Computed values

When CrCo<sub>3</sub>As<sub>4</sub> (Pm, monoclinic) is calculated with r2SCAN, the atomic volume is 14 Å³ per atom.

When BiScCr<sub>2</sub>O<sub>6</sub> (R3, rhombohedral) is calculated with r²SCAN+U, the m<sub>h</sub> (∥ ab) is 8.7 m0 and the c-axis hole effective mass is 2.5 m0.

When NiCo<sub>4</sub>S<sub>8</sub> (F-43m, cubic) is calculated with r2SCAN, the average Ni vibrational frequency ω<sub>av</sub> is 209 cm⁻¹, the average Co vibrational frequency ω<sub>av</sub> is 207 cm⁻¹ and the average S vibrational frequency ω<sub>av</sub> is 276 cm⁻¹.

When Mn<sub>4</sub>Co<sub>2</sub>Bi (Cmcm, orthorhombic) is calculated with r2SCAN, the atomic volume is 17 Å³ per atom.

We ran HSE06 on BaIr<sub>2</sub>O<sub>6</sub> (P-31m, trigonal) and found that its electron effective mass is 1.50 m0.

When HfPt<sub>2</sub>Zn<sub>2</sub> (Fddd, orthorhombic) is calculated with r2SCAN, the ρλ product along the least favorable axis is 62.7 ×10⁻¹⁶ Ω m².

We ran HSE06 + spin-orbit coupling on CaRu2P2 (I4/mmm) and found that its thermoelectric power of the undoped crystal parallel to the a axis at 300 K is -1 uV/K, its thermoelectric power of the undoped crystal parallel to the a axis at 600 K is -2 uV/K, its thermoelectric power of the undoped crystal parallel to the a axis at 900 K is -3 uV/K, its intrinsic Seebeck coefficient along the c axis at 300 K is -1 uV/K, its intrinsic Seebeck coefficient along the c axis at 600 K is -1 uV/K and its intrinsic Seebeck coefficient along the c axis at 900 K is -2 uV/K.

When Zn2Pt2Sm (P4/mmm) is calculated with PBEsol, the spin polarization P close to the Fermi level is 84.27 % and the largest local magnetic moment (spin contribution) is 5.545 Bohr magnetons.

We ran HSE06 on a chlorine atom occupying an oxygen site in amorphous O<sub>66.67</sub>Zr<sub>16.67</sub>Si<sub>16.67</sub> (remark: this method failed its lab check; a learned potential made the glass) and found that its standard deviation of the thermodynamic transition level ε(+1/0) with respect to the VBM, over sites is 0.23 eV and its standard deviation of the thermodynamic transition level ε(0/-1) with respect to the VBM, over sites is 0.65 eV.

When CaZnSSe (R3m, rhombohedral) is calculated with LDA, the atomic volume is 26 Å³ per atom.

We ran HSE06 on LaTiTaO<sub>6</sub> (Pna2<sub>1</sub>, orthorhombic) and found that its calculated minimum direct band gap is 4.60 eV, its bandgap calculated with spin–orbit coupling (SOC) is 4.58 eV and its calculated SOC-corrected minimum direct gap is 4.59 eV.

When In<sub>0.5</sub>Al<sub>0.5</sub>As on In<sub>0.5</sub>Ga<sub>0.5</sub>As(001) with H incorporated interstitially at the interface (1.44 × 10¹⁴ atoms per square centimeter) is calculated with r2SCAN, the E(interstitial in In<sub>0.5</sub>Ga<sub>0.5</sub>As bulk) − E(main interface site) is -0.03 eV, the interstitial site energy at the interface, referenced to the main interface site is 0.00 eV and the E(interstitial in In<sub>0.5</sub>Al<sub>0.5</sub>As bulk) − E(main interface site) is 0.23 eV.